1. Rb2YNpTe4 (rubidium yttrium neptunium telluride) (P2/m, monoclinic): r2SCAN+rVV10 shifted to the HSE06 gap calculated onset above band gap 0.10 eV, onset of direct absorption at 10 per μm 2.41 eV, direct absorption at 589 nm 2.6 per μm, efficiency of an ideal solar cell 0.5 μm thick by direct absorption 23.0 %
2. AlAs0.1875P0.625Sb0.1875/InGaP (In fraction 0.4375) heterojunction on Al0.75Ga0.25As(001): HSE06+SOC electron barrier from the first layer into the second 0.279 eV, hole barrier from the first layer into the second 0.003 eV, calculated first layer's gap 1.647 eV, calculated second layer's gap 1.930 eV
3. Tl2SnSb2S6 (P-3, trigonal): HSE06 calculated least direct gap 1.89 eV, calculated band gap with spin-orbit coupling 1.70 eV
4. Y3IrO6 (yttrium iridium oxide) (R-3, rhombohedral), at 300 K: r²SCAN lattice thermal conductivity (a) 9.5 W/(m K), lattice thermal conductivity (b) 9.5 W/(m K), lattice thermal conductivity (c) 6.5 W/(m K)
5. MgAs2Te4 (R-3m, rhombohedral): r2SCAN+rVV10 and r2SCAN strongest infrared line 57 cm-1, strongest infrared line's intensity 3248 km/mol, total infrared intensity 6611 km/mol, highest polar longitudinal frequency 262 cm-1
6. Ti15TaO32 (titanium tantalum oxide) (P-4m2, tetragonal): r2SCAN+U volume 11.6 Å³/atom
7. intermetallic Li2Ca (Fd-3m, cubic), (110) surface plane, a half layer of Li termination above LiCa: r²SCAN work function 2.92 eV
8. Au(001) on YF3(010) (β-YF3 structure): r2SCAN+rVV10 with HSE06 band edges electron barrier 4.43 eV